Formula & Space group & Method & Result \\
\hline
CaPd8 & I4/mmm & DFT (r2SCAN) & smallest palladium–palladium separation d_min 2.74 Å; nearest-neighbour Ca–Pd distance 2.85 Å \\
CeBi2O4Te & P4/mmm & r2SCAN+U & nearest-neighbour Bi–O distance 2.31 Å; nearest-neighbour Ce–O distance 2.39 Å; nearest-neighbour Bi–Te distance 3.45 Å \\
YGaCl4 & C2/c & r2SCAN+rVV10 & nearest-neighbour Y–Cl distance 2.60 Å; nearest-neighbour Ga–Cl distance 2.72 Å \\
Y4Bi2N & I4/mmm & r2SCAN+rVV10 & nearest-neighbour Y–N distance 2.33 Å; nearest-neighbour Y–Bi distance 3.16 Å \\
Ca6Ni5O15 & P21 & r2SCAN+U & nearest-neighbour Ni–O distance 1.85 Å; nearest-neighbour Ca–O distance 2.28 Å \\
Rb2HgHCl5 & Cmc21 & r2SCAN+rVV10 & nearest-neighbour H–Cl distance 1.39 Å; nearest-neighbour Hg–Cl distance 2.39 Å; nearest-neighbour Rb–Cl distance 3.21 Å \\
Ba(H2Se)(SeH)2 & Pmc21 & r2SCAN+rVV10 & nearest-neighbour H–Se distance 1.47 Å; nearest-neighbour Ba–Se distance 3.29 Å \\
Y3Ru3Ge2Si & P-62m & DFT (r2SCAN) & nearest-neighbour Ru–Si distance 2.48 Å; nearest-neighbour Ru–Ge distance 2.83 Å; nearest-neighbour Y–Ge distance 2.85 Å \\
Tl2PbNi2O6 & C2/m & r2SCAN+U & nearest-neighbour Ni–O distance 2.07 Å; nearest-neighbour Pb–O distance 2.19 Å; nearest-neighbour Tl–O distance 2.44 Å \\
MgGa2SiN4 & I-42m & DFT (r2SCAN) & nearest-neighbour Si–N distance 1.75 Å; nearest-neighbour Ga–N distance 1.95 Å; nearest-neighbour Mg–N distance 2.06 Å \\
C5HF4N & Pnma & r2SCAN+rVV10 & nearest-neighbour C–H distance 1.08 Å; nearest-neighbour C–N distance 1.31 Å; nearest-neighbour C–F distance 1.34 Å \\
HfFe4Si2 & Pnnm & DFT (r2SCAN) & nearest-neighbour Fe–Si distance 2.30 Å; nearest-neighbour Hf–Si distance 2.79 Å \\
BaPdPtSn & R3m & DFT (r2SCAN) & nearest-neighbour Pt–Sn distance 2.70 Å; nearest-neighbour Pd–Sn distance 2.72 Å; nearest-neighbour Ba–Pd distance 3.28 Å \\
V6PtIn & Pm-3 & DFT (r2SCAN) & smallest vanadium–vanadium separation d_min 2.35 Å; nearest-neighbour V–Pt distance 2.71 Å; nearest-neighbour V–In distance 2.75 Å \\
Rb2NiCl6 & Fm-3m & r2SCAN+U+rVV10 & nearest-neighbour Ni–Cl distance 2.23 Å; nearest-neighbour Rb–Cl distance 3.42 Å \\
CsC2N2I3 & Pmmn & r2SCAN+rVV10 & nearest-neighbour C–N distance 1.16 Å; nearest-neighbour C–I distance 2.05 Å; nearest-neighbour Cs–N distance 3.14 Å; smallest iodine–iodine separation d_min 3.26 Å \\
Cs3PuO4(OH)2·3H2O & C2/c & r2SCAN+U & nearest-neighbour O–H distance 0.97 Å; nearest-neighbour Pu–O distance 1.85 Å; nearest-neighbour Cs–O distance 3.07 Å \\
ScSbO4 & C2/c & DFT (r2SCAN) & nearest-neighbour Sb–O distance 1.92 Å; nearest-neighbour Sc–O distance 2.08 Å \\
galena (PbS) & Fm-3m & r2SCAN+rVV10 & nearest-neighbour Pb–S distance 2.97 Å \\
Cs5TlBr6 & C2/m & r2SCAN+rVV10 & nearest-neighbour Tl–Br distance 3.40 Å; nearest-neighbour Cs–Br distance 3.55 Å \\
K3Sr2WO6 & P-1 & r2SCAN+U & nearest-neighbour W–O distance 1.95 Å; nearest-neighbour Sr–O distance 2.47 Å; nearest-neighbour K–O distance 2.64 Å \\
Y4Fe3Ga16 & P4/mmm & DFT (r2SCAN) & nearest-neighbour Fe–Ga distance 2.42 Å; smallest gallium–gallium separation d_min 2.59 Å; nearest-neighbour Y–Ga distance 3.01 Å \\
Ru2OF5 & P3121 & DFT (r2SCAN) & nearest-neighbour Ru–O distance 1.80 Å; nearest-neighbour Ru–F distance 2.00 Å \\
Ru2FeAl & P4/mmm & DFT (r2SCAN) & nearest-neighbour Ru–Al distance 2.57 Å; nearest-neighbour Ru–Fe distance 2.57 Å \\
La2TiPdAs2O2 & P-4m2 & DFT (r2SCAN) & nearest-neighbour La–O distance 2.38 Å; nearest-neighbour Pd–As distance 2.54 Å; nearest-neighbour Ti–As distance 2.54 Å \\
MgTi4S8 & R-3m & DFT (r2SCAN) & nearest-neighbour Ti–S distance 2.44 Å; nearest-neighbour Mg–S distance 2.53 Å \\
Ho3Ga2 & I4/mcm & DFT (r2SCAN) & smallest gallium–gallium separation d_min 2.76 Å; nearest-neighbour Ho–Ga distance 2.88 Å \\
Sr8Mg3FeMo4O24 & C2/m & r2SCAN+U & nearest-neighbour Mo–O distance 1.91 Å; nearest-neighbour Fe–O distance 2.05 Å; nearest-neighbour Mg–O distance 2.05 Å; nearest-neighbour Sr–O distance 2.59 Å \\
K3AcPu2O9 & P3m1 & DFT (r2SCAN) & nearest-neighbour Pu–O distance 1.98 Å; nearest-neighbour Ac–O distance 2.40 Å; nearest-neighbour K–O distance 2.99 Å \\
WCrIr2 & Pmm2 & DFT (r2SCAN) & nearest-neighbour Cr–Ir distance 2.67 Å; nearest-neighbour W–Ir distance 2.67 Å \\
C14H14N8S4 & P21/c & r2SCAN+rVV10 & nearest-neighbour H–N distance 1.02 Å; nearest-neighbour C–H distance 1.08 Å; nearest-neighbour C–N distance 1.31 Å; smallest carbon–carbon separation d_min 1.38 Å; nearest-neighbour C–S distance 1.68 Å \\
Sr2MgIn2 & C2/m & DFT (r2SCAN) & nearest-neighbour Mg–In distance 2.94 Å; smallest indium–indium separation d_min 2.97 Å; nearest-neighbour Sr–In distance 3.51 Å \\